DFT-r2SCAN predicts that orthorhombic copper gallium sulfide (CuGaS2) (Pna21, orthorhombic) has a computed E_gap of 1.4 eV. Experimentally, CuGaS2 (chalcopyrite, I-42d) has a band gap of 2.43 eV (300 K).

DFT-HSE06 gives S (P3221) a computed E_gap of 2.9 eV. In experiments on S (Fddd), the band gap is 2.6 eV (300 K).

MS-PBEl predicts that orthorhombic WRu6Al5 (Cmmm, orthorhombic) has a computed E_gap of 0.0 eV.

HSE06+D3(BJ) gives trigonal Sn3S2Se2Te2 (P3m1, trigonal) (constrained to the Pt3S2Se2Te2 lattice) (remark: doubtful: it relaxed to a cell whose proportions differ from the given one's by over 8%) a computed E_gap of 0.0 eV.